Calculations on YbPdAuSi2 (I-4m2) with r2SCAN meta-GGA yield an energy above the convex hull of 0.0 meV atom⁻¹, a cohesive energy of 4.50 eV/atom, a density of states at the Fermi level of 0.60 per eV per atom, a bare Sommerfeld coefficient of 7.05 mJ/(mol K²), a D_calc of 10.02 g/cc and an energy of formation including the spin-orbit interaction of -0.744 eV/atom.